{"formula": "K2 La1 O4 Pu1", "sg": "P2/m", "xc": "r²SCAN", "electron mass (along a) [m_e]": 2.7, "electron mass (along b) [m_e]": 4.5, "electron mass (normal to the ab plane) [m_e]": 9.5}
{"formula": "Hf2MoMn3", "sg": "R-3m", "xc": "r²SCAN", "bulk modulus [GPa]": 153}
{"formula": "Sr2InNbO6", "sg": "P21/c", "xc": "r²SCAN", "calculated least direct gap [eV]": 4.37}
{"formula": "Bi1 Hf1 O6 Ta1", "sg": "P-31c", "xc": "r²SCAN", "electron Frohlich coupling": 2.58, "electron polaron binding [meV]": 169, "electron polaron mass [m_e]": 1.4, "hole Frohlich coupling": 2.13, "hole polaron binding [meV]": 139, "hole polaron mass [m_e]": 0.87}
{"formula": "Mo7 Nb1", "sg": "P4/mmm", "xc": "r²SCAN", "interband ε2 (3 eV)": 23, "interband ε2 (5 eV)": 20}
{"formula": "ordered BeCd0.5Zn0.5O2", "sg": "P3m1", "xc": "r²SCAN", "remark": "doubtful", "mean electronic relative permittivity": 4.367, "long-wavelength refractive index (mean over directions)": 2.090}
{"formula": "Ga1 Ti5 Zn4", "sg": "P4/mmm", "xc": "r²SCAN", "field gradient Vzz (Ga) [×10²¹ V/m²]": -8.67, "field gradient's asymmetry (Ga)": 0.00, "quadrupole coupling size (Ga) [MHz]": 35.8, "highest NQR line (Ga) [MHz]": 17.9}
{"formula": "Bi2 Sr1 Te4 (0001) surface", "sg": "R-3m", "xc": "r2SCAN+rVV10", "surface semilocal electron affinity [eV]": 4.35, "surface semilocal ionisation energy [eV]": 5.11}